## monoclinic SBrCl3 in Pc
r²SCAN+rVV10 results
magnetic moment: 0.00 μB/formula unit

## La2CeO4Cl2 in I4/mmm
DFT (r2SCAN) results
magnetic moment: 0.00 μB/formula unit

## GdTaON2 in Pna21
DFT (r2SCAN) results
net magnetic moment: 0.00 μB per formula unit

## triclinic ZnB6N6 in P-1
DFT (r2SCAN) results
total spin moment: 0.00 μB/formula unit

## tetragonal Rh2CrSb in I4/mmm
DFT (PBE) results
magnetic moment: 0.00 μB/formula unit

## tetragonal MnIrO4 in I41md
DFT (r2SCAN) results
total spin moment: 0.00 μB per formula unit

## orthorhombic LiYCr2O6 in Pmn21
DFT (r2SCAN) results
remark: another spin order may be lower
net moment per formula unit: 4.0 μB

## orthorhombic CsGdZnTe3 in Cmcm
LAK results
remark: in its own antiferromagnetic order
total magnetic moment: 0.00 μB/formula unit

## trigonal KCr27S42 in P-3
DFT (r2SCAN) results
remark: the magnetic order is undecided
total magnetic moment per formula unit: 55.00 μB

## tetragonal ScCoGe in P4/nmm
DFT (r2SCAN) results
magnetic moment: 0.00 μB per formula unit

## orthorhombic HfTiMn2Al2 in Imm2
DFT (r2SCAN) results
net magnetic moment: 0.00 μB per formula unit

## AgHgSBr in Pmma
r²SCAN+D4 results
total magnetic moment: 0.00 μB/formula unit

## rhombohedral Pt2IrTe4 in R-3m
r²SCAN+rVV10 results
total spin moment per formula unit: 0.00 μB

## triclinic Cs4TlZr7Ti4Nb7O42 in P1
r²SCANh results
total magnetic moment per formula unit: 0.00 μB

## tetragonal RbIr2Sb2 in I4/mmm
DFT (r2SCAN) results
net magnetic moment per formula unit: 0.00 μB

## tetragonal MgC2N4H2 in P-4
DFT (PBE) results
magnetic moment: 0.00 μB/formula unit

## rhombohedral ScGe6Te2 in R-3m
DFT (r2SCAN) results
total magnetic moment per formula unit: 0.00 μB

## Ag8Cd15Ga8GeS32 in P1
r²SCANh results
magnetic moment per formula unit: 0.00 μB

## monoclinic Ta7Ge4 in C2/m
DFT (r2SCAN) results
magnetic moment: 0.00 μB per formula unit

## tetragonal PrOsSi in P4/nmm
DFT (r2SCAN) results
remark: 4f moments left out
total spin moment per formula unit: 0.00 μB

## tetragonal LiCaTaS4 in I-4
r²SCANh results
magnetic moment: 0.00 μB/formula unit

## V2MoSe2S4 in P3m1
r²SCAN+rVV10 results
total magnetic moment: 0.00 μB/formula unit

## tetragonal EuHCl in P4/nmm
vdW-DF2 results
magnetic moment: 7.00 μB per formula unit

## tetragonal Fe3Ir3Ga2 in I-42d
DFT (r2SCAN) results
total magnetic moment: 9.67 μB/formula unit